Simulation summary

Ag4Au5Cu (space group P2/m)
functional: HSE06
volume of the unit cell: 170.3 Å³
number of formula units Z: 1

AuAlTe$_2$ (space group I-42d)
functional: HSE06+D3
volume of the unit cell (16 atoms): 457.0 Å³